First-principles data

| formula | functional | areal energy density of the interface [J/m²] |
|---|---|---|
| Lu/SiGe(001) | r2SCAN | -2.91 |
| TaNi2/CdS(10-10) | r2SCAN | 0.85 |
| Ru2P/InAlP2(110) | r2SCAN | 0.61 |
| TaC on Ga2AsSb(001) | r2SCAN | 1.36 |
| PtTe2/6H-SiC(000-1) | r2SCAN | 0.85 |